| Formula | Space group | Method | Strontium electric field gradient (Vzz) [×10²¹ V/m²] | Asymmetry parameter of the electric field gradient at Sr | Absolute value of eQV_zz/h at the strontium nucleus [MHz] | Highest nuclear quadrupole resonance frequency of strontium [MHz] |
|---|---|---|---|---|---|---|
| orthorhombic Sr2Zn3O5 | Immm | r2SCAN meta-GGA | -2.49 | 0.28 | 18.3 | 3.04 |